First-principles data

| Compound | Symmetry | Functional | Density [g/cm³] | Energy above competing phases [meV/atom] | Cohesive energy [eV/atom] | States at Fermi level [per eV per atom] |
|---|---|---|---|---|---|---|
| monoclinic Y₃GeTaCl₅ | P2₁/m | r²SCAN+rVV10 | 4.66 | 75 | 5.19 | 0.17 |